r2SCAN meta-GGA gives Mg5CuIn4 [P4/mmm] a states at the Fermi level of 0.37 per eV per atom. r2SCAN meta-GGA predicts that WCr3 intermetallic [Fm-3m] has a states at the Fermi level of 0.20 per eV per atom. r2SCAN meta-GGA gives CoAlAm3S7 (cobalt aluminum americium sulfide) [P6_3] a states at the Fermi level of 0.62 per eV per atom. r²SCAN+rVV10 predicts that MnSn2SbS5 [Cmc21] has a states at the Fermi level of 0.13 per eV per atom. r2SCAN meta-GGA gives Y2RuGeSi [C2/m] a states at the Fermi level of 0.47 per eV per atom. r2SCAN meta-GGA gives Sc2Ti3Co2 intermetallic [C2/m] a states at the Fermi level of 0.86 per eV per atom. r²SCAN+rVV10 gives Ba2ScMg2Bi4 intermetallic [C2/m] a states at the Fermi level of 0.16 per eV per atom. r2SCAN meta-GGA predicts that Ti4W2C3As3 [C2/c] has a states at the Fermi level of 0.30 per eV per atom. r2SCAN meta-GGA gives Ti2PdN (titanium palladium nitride) [P6_3/mmc] a states at the Fermi level of 0.78 per eV per atom. r2SCAN meta-GGA gives Zr2ZnIn5 intermetallic [Pbam] a states at the Fermi level of 0.34 per eV per atom. r2SCAN meta-GGA predicts that Y3Cu4Zn2 intermetallic [Amm2] has a states at the Fermi level of 0.64 per eV per atom. r2SCAN meta-GGA predicts that HfTa5 intermetallic [Cmmm] has a states at the Fermi level of 1.47 per eV per atom. r2SCAN meta-GGA gives Ba10Ta10O21N9 [Pmmm] a states at the Fermi level of 0.070 per eV per atom. r2SCAN meta-GGA predicts that Sr2Pd3InAs4 (strontium palladium indium arsenide) [P-4m2] has a states at the Fermi level of 0.44 per eV per atom. r2SCAN meta-GGA gives La3Pt2Si3 (lanthanum platinum silicide) [Cmcm] a states at the Fermi level of 0.37 per eV per atom. r2SCAN meta-GGA gives La11Co4Ge6 (lanthanum cobalt germanide) [C2/m] a states at the Fermi level of 0.47 per eV per atom.